DFT results

Formula, Symmetry, Theory, Result
orthorhombic LaAuZn2Si, Imm2, DFT-PBEsol, volume of the unit cell 188.1 Å³; number of atoms in the cell 10
NaYO2, P63/mmc, DFT-HSE06, cell volume V 112.1 Å³; number of formula units Z 2
orthorhombic VIr, -, r²SCAN+rVV10, unit cell volume 107.7 Å³; number of formula units Z 4; volume per atom 13.46 Å³
orthorhombic MgCdZn2Te4, Pmm2, DFT-PBEsol, unit cell volume 251.0 Å³; number of formula units Z 1
TaCuGa2, P4/mmm, DFT-HSE06, cell volume V (Z = 1) 58.90 Å³; volume per atom 14.73 Å³
orthorhombic KTe3, Cmcm, rev-vdW-DF2, unit cell volume 585.1 Å³; number of formula units Z 4
tetragonal CeRhIn5, P4/mmm, DFT-PBEsol, conventional cell volume (Z = 1) 159.2 Å³
monoclinic SnSi3C4, Cm, DFT-PBEsol, volume of the conventional unit cell (16 atoms) 185.5 Å³